DFT results

* rhombohedral As2BeCs2Rb2 in R-3m, #166: r2SCAN+rVV10 electron density-of-states effective mass 0.30 mₑ, conduction-band effective DOS at 300 K 4.1e+18 cm^-3, splitting between the lowest and second-lowest conduction bands 1.38 eV, hole effective mass mh* 1.7 mₑ, valence-band density-of-states effective mass 3.6 mₑ, valence band effective density of states Nv at 300 K 1.7e+20 cm^-3
* MgTe in P63/m: r2SCAN+rVV10 electron density-of-states effective mass 0.27 mₑ, conduction-band effective DOS at 300 K 3.6e+18 cm^-3, splitting between the lowest and second-lowest conduction bands 0.05 eV, hole effective mass mh* 1.3 mₑ, valence-band density-of-states effective mass 1.8 mₑ, valence band effective density of states Nv at 300 K 6e+19 cm^-3
* Sr2YBiO6 in P21/c: r2SCAN electron density-of-states effective mass 0.68 mₑ, conduction-band effective DOS at 300 K 1.4e+19 cm^-3, splitting between the lowest and second-lowest conduction bands 0.00 eV, hole effective mass mh* 5.9 mₑ, valence-band density-of-states effective mass 12 mₑ, valence band effective density of states Nv at 300 K 1e+21 cm^-3
* beta-glycine (aminoacetic acid): r2SCAN+rVV10 electron density-of-states effective mass 6.7 mₑ, conduction-band effective DOS at 300 K 4.3e+20 cm^-3, splitting between the lowest and second-lowest conduction bands 0.00 eV, hole effective mass mh* 4.1 mₑ, valence-band density-of-states effective mass 10 mₑ, valence band effective density of states Nv at 300 K 7.9e+20 cm^-3